{"compound": "SrCaSn2S4", "space_group": "P2/m, No. 10", "method": "r2SCAN+rVV10", "bulk modulus B [GPa]": 60}
{"compound": "HfWSi", "space_group": "Pnma, No. 62", "method": "DFT-PBEsol", "remark": "doubtful: two programs disagree under PBEsol", "extinction coefficient at 589 nm": 2.642, "extinction coefficient at 193 nm": 2.062}
{"compound": "Au", "space_group": "C2/m, No. 12", "system": "point defect Pt_Au (site 2 of 2), 1 out of 27", "method": "DFT-PBEsol", "energy of substitution [eV]": 0.1}
{"compound": "SrRh4Zn8", "space_group": "I4/mmm, No. 139", "method": "DFT (r2SCAN)", "450 nm reflectance [%]": 47, "550 nm reflectance [%]": 49, "633 nm reflectance [%]": 54, "650 nm reflectance [%]": 55}